Computed values

crystal & symmetry & functional & remark & result \\
\hline
NaLiH$_2$ & P4/mmm & vdW-DF-cx & - & cell volume 46.47 Å³; number of formula units Z 1 \\
Ruddlesden-Popper Ba2ZrO4 & I4/mmm & rigid-ion Morse (force field) & - & cell volume (Z = 2) 238.5 Å³ \\
LaGa$_6$ & Pm-3m & GGA-PBEsol & - & cell volume (Z = 1) 196.4 Å³; volume per atom 28.06 Å³ \\
Cs$_5$Lu$_3$Sn$_8$O$_{23}$ & P-1 & r²SCAN & - & cell volume 1493 Å³; number of atoms in the cell 78; volume per atom 19.14 Å³ \\
CdZn$_2$In$_2$O$_6$ & R3m & r2SCAN+D3(BJ)-ATM & - & cell volume (hexagonal axes) 440.8 Å³; number of formula units Z 3 \\
Ba$_2$CaSiO$_5$ & P-42m & r2SCAN+D4 & - & cell volume (9 atoms) 149.3 Å³ \\
ordered In$_{0.5}$Al$_{0.5}$O & R-3m & r²SCAN & - & cell volume (hexagonal axes) 140.5 Å³; number of atoms in the cell 12 \\
hexagonal W$_2$N$_3$ & - & HSE06+D3(BJ) & - & cell volume 106.6 Å³; number of formula units Z 2 \\
InSb-I & - & MACE-MPA-0+D3(BJ) (machine-learned potential) & - & cell volume 278.0 Å³; number of formula units Z 4 \\
ZnBa$_8$B$_6$N$_{12}$ & Fd$\bar{3}$m, cubic & HSE & - & cell volume 3845 Å³; number of atoms in the cell 216 \\
Tl$_2$CdTe$_2$ & P2$_1$/c & r2SCAN+rVV10 & - & cell volume (20 atoms) 661.2 Å³ \\
Sc$_6$Bi$_2$P & P-62m & SCAN+rVV10 & - & cell volume (Z = 1) 199.3 Å³; volume per atom 22.14 Å³ \\
YbIrGaGe & Pnma & r²SCAN & - & cell volume (Z = 4) 289.6 Å³ \\
fcc Nb & - & GGA-PBEsol & - & cell volume 72.30 Å³; number of atoms in the cell 4 \\
ordered RbLiTe$_{0.25}$Se$_{0.75}$ & I4mm & r²SCAN & - & cell volume 675.4 Å³; number of atoms in the cell 24 \\
YMn2Ga2 & I4/mmm & SCAN+rVV10 & not the ground state; doubtful & cell volume (10 atoms) 182.0 Å³; volume per atom 18.20 Å³ \\
LaCo$_3$PtC & P6/mmm & GGA-PBE & - & cell volume 162.0 Å³; number of atoms in the cell 12; volume per atom 13.50 Å³ \\
Hg$_4$CdSe$_4$Te & Imm2 & r²SCAN & - & cell volume 614.3 Å³; number of formula units Z 2 \\
VNbCSi & R3m & optB88-vdW & - & cell volume (hexagonal axes) 157.8 Å³; number of atoms in the cell 12; volume per atom 13.15 Å³ \\
SiGe & P2$_1$/m & MACE-MPA-0 (machine-learned potential) & - & cell volume 173.9 Å³; number of formula units Z 4 \\
ScAlO$_3$ perovskite & - & PET-OMAD-S (machine-learned potential) & - & cell volume (20 atoms) 185.3 Å³ \\
MnFeB$_2$ & Pmc2$_1$ & RPBE & - & cell volume (Z = 2) 66.73 Å³ \\
NiPtCuAl & Pmmm & r²SCAN & - & cell volume 50.24 Å³; number of atoms in the cell 4 \\
A-La$_2$O$_3$ & - & vdW-DF2 & - & cell volume 88.06 Å³; number of atoms in the cell 5 \\